- SnGeS2 (P21/m): r²SCAN+rVV10 shear modulus 16 GPa, Young's modulus 39 GPa
- BiCo<sub>2</sub>Mn<sub>4</sub> (Cmcm, orthorhombic): r²SCAN bulk modulus 46 GPa
- hexagonal GaInO<sub>3</sub>: r²SCAN elastic constant (C11) 298 GPa, elastic constant (C12) 162 GPa, elastic constant (C13) 141 GPa, elastic constant (C33) 297 GPa, elastic constant (C44) 102 GPa
- indium niobate (C2/m, monoclinic), V<sub>In</sub>: r²SCAN with HSE06 band edges (remark: further charges may be stable) unpaired electrons (charge +2) 1, unpaired electrons (charge +1) 2, unpaired electrons (charge -3) 0.00
- C13H8Br3CuN2O (Pc): r²SCAN+rVV10 shifted to the HSE06 gap refractive index at 589 nm (at 33° from a) 1.78, refractive index at 589 nm (along b) 2.16, refractive index at 589 nm (at 45° from c) 2.27
- Ir<sub>2</sub>MoMg (P4/mmm, tetragonal): r²SCAN density of states within about 0.2 eV of the Fermi level 0.542 states/eV per atom, mean Fermi velocity 6.174 10⁵ m/s, Drude plasma energy (mean over directions) 6.810 eV, Drude plasma energy (in the basal plane) 6.639 eV, Drude plasma energy (along c) 7.139 eV, resistivity times mean free path, ρλ (mean over directions) 7.916 10⁻¹⁶ Ω m²
- HfO<sub>2</sub>(001) (baddeleyite structure) with an Ag(111) overlayer: r²SCAN+rVV10 spacing 2.07 Å
- BiSc<sub>2</sub>Te (R3m, rhombohedral): r²SCAN+rVV10 electrons per atom (filled shells, Sc 3d) 1.9, band centre from the Fermi level (filled shells, Sc 3d) -2.32 eV, electrons per atom (filled shells, Bi 6s) 1.7, band centre from the Fermi level (filled shells, Bi 6s) -11.35 eV, electrons per atom (filled shells, Bi 6p) 4.0, band centre from the Fermi level (filled shells, Bi 6p) -2.82 eV
- C<sub>12</sub>H<sub>12</sub>CdO<sub>6</sub>(011) surface (C222<sub>1</sub>, orthorhombic), top layer H, then HO, from the bulk band edges: r²SCAN+rVV10 surface ionization energy 5.84 eV
- GaPd<sub>8</sub>Se<sub>2</sub> (P-1, triclinic): r²SCAN resistivity times mean free path along worst axis 23.3 ×10⁻¹⁶ Ω m²
- Cs2TeCl4I2 (I4/mmm): GGA-PBEsol mean electron mass 0.36 electron masses
- Hf–Si–O glass (17.7 at.% Hf, 15.7 at.% Si and 66.7 at.% O): r²SCAN+rVV10 (remark: a learned potential made the glass) Cahill-Pohl minimum thermal conductivity at 300 K 0.90 W/(m K), Cahill-Pohl minimum thermal conductivity at high temperature 0.99 W/(m K), longitudinal speed of sound 4.68 km/s, transverse speed of sound 2.60 km/s
- Al<sub>3</sub>PtU<sub>2</sub> (P6<sub>3</sub>/mmc, hexagonal): r²SCAN electrons per atom (filled shells, U 6d) 3.0, band centre from the Fermi level (filled shells, U 6d) -2.57 eV, electrons per atom (filled shells, U 5f) 2.9, band centre from the Fermi level (filled shells, U 5f) -0.74 eV, electrons per atom (filled shells, Pt 5d) 8.9, band centre from the Fermi level (filled shells, Pt 5d) -4.00 eV
- Y5Cu4Ag (P4/mmm): r²SCAN states at the Fermi level 0.54 per eV per atom
- hexagonal TaS<sub>2</sub>(0001) deposited on α-SnWO<sub>4</sub>(010): r²SCAN+rVV10 (remark: this method failed a lab check: work of separation) work of separation 0.253 J/m²
- LaSc2In3 (P4/mmm): r²SCAN resistivity times mean free path along worst axis 51.9 ×10⁻¹⁶ Ω m²
- Ti<sub>6</sub>BaO<sub>12</sub> (P-1, triclinic): r²SCAN+U net moment 0.11 μB per atom
- CuKO (I4/mmm, tetragonal), -3% biaxial strain in the (001) plane: GGA-PBEsol (remark: without LO-TO splitting) top optical phonon 634 cm⁻¹
- Sn<sub>4</sub>Ni<sub>3</sub> (C2/m, monoclinic): PBEsol+DMFT at 600 K with a fixed double counting, paramagnetic paramagnet's gap by DMFT 0.0 eV, mass enhancement by DMFT 1.20, electronic heat capacity coefficient γ by DMFT, per formula unit 7.1 mJ/(mol K²), largest instantaneous local moment along one axis by DMFT 0.96 μB, paramagnet's largest lasting local moment along one axis by DMFT 0.00 μB [expt.: band gap = 0 eV (metallic, no gap)]
- Sn<sub>2</sub>Sr<sub>3</sub>N<sub>2</sub> (P2<sub>1</sub>/m, monoclinic): r²SCAN+rVV10 electrons per atom (filled shells, Sn 5s) 1.5, band centre from the Fermi level (filled shells, Sn 5s) -6.87 eV, electrons per atom (filled shells, Sn 5p) 2.7, band centre from the Fermi level (filled shells, Sn 5p) -2.16 eV, electrons per atom (filled shells, N 2p) 4.6, band centre from the Fermi level (filled shells, N 2p) -2.09 eV
- monoclinic wolframite scandium niobate: Boltzmann equation in r²SCAN share of the lattice thermal conductivity that is tunnelling between modes at 300 K by the Boltzmann equation in r2SCAN 6.06 %, ratio of the best direction's lattice thermal conductivity to the worst's at 300 K by the Boltzmann equation in r2SCAN 1.84, lattice thermal conductivity in its worst direction at 300 K by the Boltzmann equation in r2SCAN 5.70 W/(m K), mean width of the phonons, as a share of their frequency, at 300 K by the Boltzmann equation in r2SCAN 1.87 %, mean lattice thermal conductivity at 300 K by the Boltzmann equation in r2SCAN 8.31 W/(m K), mean lattice thermal conductivity in r2SCAN at 300 K in grains of 20 nm 4.2 W/(m K)
- Bi<sub>2</sub>ZrCa (R-3m, rhombohedral): r²SCAN+rVV10 elastic constant (C11) 94.0 GPa, elastic constant (C12) 28.8 GPa, elastic constant (C13) 42.5 GPa, elastic constant (C33) 82.1 GPa, elastic constant (C44) 45.7 GPa, elastic constant (C14) 19.6 GPa
- Bi2(SeO3)2(SeO4) (C2/c): r²SCAN depth of the self-trapped electron's level 3.89 eV, electron self-trapping energy 1.80 eV, self-trapping energy of an electron on a metal or metalloid 0.00 eV
- Na2BeSe2 (Ibam), at 300 K: r²SCAN frequency below which heat is carried in 100 nm grains (50%) 55 cm-1, frequency below which heat is carried in 100 nm grains (90%) 195 cm-1